{"formula": "K2NiF4-type Ba2RuO4", "sg": "I4/mmm", "xc": "DFT-r2SCAN", "energy of formation [eV per atom]": -2.3}
{"formula": "HgNpCl3", "sg": "P-1", "xc": "r²SCAN+rVV10 shifted to the HSE06 gap", "refractive index at 589 nm (at 41° from b)": 2.04, "refractive index at 589 nm (at 62° from c)": 2.12, "refractive index at 589 nm (at 11° from a)": 2.20}
{"formula": "InGaAs2(001) (P-4m2) [zincblende (100)]/CdSnP2(100) (I-42d), coincidence cell 3", "xc": "r²SCAN+rVV10", "shortest distance across [Å]": 2.35}
{"formula": "ordered Ga0.875Al0.125As0.875Sb0.125", "sg": "R3m", "xc": "PET-MAD-S 1.6+D3(BJ) (machine-learned potential)", "lowest optical phonon at the zone centre (negative if imaginary) [cm⁻¹]": 29.45, "mean lattice thermal conductivity at 300 K [W/(m K)]": 22.84, "lattice thermal conductivity across the c axis at 300 K [W/(m K)]": 27.02, "lattice thermal conductivity along the c axis at 300 K [W/(m K)]": 14.49, "mean lattice thermal conductivity at 300 K with a single isotope of each element [W/(m K)]": 23.26}